Computed values

Crystal	Space group	Theory	Average linear thermal expansion coefficient at 300 K (HSE06) [10⁻⁶/K]	Average linear CTE (300–1000 K, HSE06) [10⁻⁶/K]	Grüneisen γ (300 K, HSE06)	Isochoric temperature derivative of pressure at 300 K from the HSE06 hybrid functional [MPa/K]	HSE06 bulk modulus (Reuss average) at 300 K [GPa]	HSE06 isobaric heat capacity at 300 K [J/(mol K)]	measured
orthorhombic CaB2C14	Fmm2, #42	first-order quasi-harmonic phonons in HSE06 (with r²SCAN's k-mesh correction)	3.6	5.1	0.28	0.38	36.0	165	-
CaCN2	R-3m	first-order quasi-harmonic phonons in HSE06 (with r²SCAN's k-mesh correction)	10.2	11.4	1.06	2.01	64.3	68.4	heat capacity 83.24 J/(mol K) (298.15 K)